Calculated properties

| Formula | Space group | Theory | Result |
|---|---|---|---|
| tetragonal Mn2CaPN4 | #121 | r2SCAN | unit cell volume (16 atoms) 178.4 Å³ |
| monoclinic BiKP2Se6 | #4 | r2SCAN | unit-cell volume (Z = 2) 568.6 Å³; volume per atom 28.43 Å³ |
| cubic CuPtMo6 | #200 | PET-OMAD-S (machine-learned potential) | cell volume V (Z = 1) 118.4 Å³ |
| YZnAsO | P4/nmm | r²SCAN+rVV10 | volume of the conventional unit cell 135.8 Å³; number of atoms in the cell 8 |
| tetragonal BaFCl | #129 | HSE06 | volume of the unit cell (Z = 2) 141.5 Å³ |
| wurtzite CdS | P63mc | r2SCAN | cell volume (Z = 2) 101.6 Å³; volume per atom 25.40 Å³ |
| Al3GaAs4 | P3m1 | GFN1-xTB (tight binding) | unit cell volume 177.8 Å³; number of formula units Z 1 |
| ScYO2 | R-3m | PBEsol | unit cell volume (hexagonal axes, Z = 3) 182.9 Å³ |
| rutile SnO2 | P42/mnm | r2SCAN | volume of the unit cell (Z = 2) 72.87 Å³; volume per atom 12.14 Å³ |
| monoclinic Ga2Sc2InYN6 | #8 | PBEsol | unit cell volume (Z = 2) 293.8 Å³ |
| rutile (TiO2) | - | LDA | unit cell volume 60.34 Å³; number of atoms in the cell 6 |
| NaLi2TeF | P4/mmm | PBEsol | unit cell volume (Z = 1) 83.61 Å³ |
| rhombohedral SnAsS3 | #148 | r²SCAN+rVV10 | unit cell volume (hexagonal axes, 30 atoms) 764.7 Å³ |
| trigonal IrLi4H3 | #164 | r2SCAN | unit cell volume (Z = 1) 72.24 Å³ |
| orthorhombic NiAg3La2 | #25 | vdW-DF-cx | volume of the unit cell (Z = 1) 135.2 Å³; volume per atom 22.53 Å³ |
| tetragonal Ni2Nb5 | #139 | HSEsol | volume of the unit cell 216.1 Å³; number of atoms in the cell 14 |
| tetragonal ZnCu2Ti3 | #123 | PBEsol | unit cell volume 85.98 Å³; number of atoms in the cell 6 |
| orthorhombic MnCsO4 | #62 | r²SCAN+rVV10 | cell volume V 436.1 Å³; number of atoms in the cell 24; volume per atom 18.17 Å³ |
| monoclinic Zn6HgCdSe8 | #8 | Stillinger-Weber (force field) | cell volume V 766.9 Å³; number of atoms in the cell 32 |
| cubic Ag2YMg | #225 | PBEsol | cell volume 327.4 Å³; number of atoms in the cell 16 |
| NbO | Pm-3m | PET-OMAD-S (machine-learned potential) | unit cell volume (6 atoms) 73.73 Å³ |
| orthorhombic In4IrLa | #51 | r2SCAN | unit cell volume 283.2 Å³; number of formula units Z 2 |
| CsCl-type AuTm | #221 | vdW-DF-cx | unit cell volume 42.90 Å³; number of formula units Z 1 |
| orthorhombic TaBiBa2O6 | #25 | AM05 | cell volume V 176.6 Å³; number of formula units Z 1; volume per atom 17.66 Å³ |
| monoclinic Ni5Pt2Fe2 | #12 | EAM (force field) | conventional cell volume 208.5 Å³; number of atoms in the cell 18 |
| Rh2Si | Pnma | r2SCAN | cell volume V 157.6 Å³; number of formula units Z 4 |
| orthorhombic CdBeSe2 | #26 | r2SCAN | volume of the unit cell (8 atoms) 179.2 Å³ |
| Ni5RuZn4 | P4/mmm | r2SCAN | volume of the conventional unit cell 116.6 Å³; number of formula units Z 1 |
| monoclinic TaNaCs2Te4 | #5 | r²SCAN+rVV10 | conventional cell volume (16 atoms) 697.1 Å³ |
| orthorhombic Pt2IrTh2Ba | #63 | PBE | unit cell volume (Z = 4) 633.4 Å³ |
| rhombohedral Al2Cu2Rh | #160 | PBEsol | unit cell volume (hexagonal axes) 199.2 Å³; number of atoms in the cell 15 |
| tetragonal Fe2Sr2OS2Br2 | #139 | r²SCAN+rVV10 | conventional cell volume (Z = 2) 362.6 Å³ |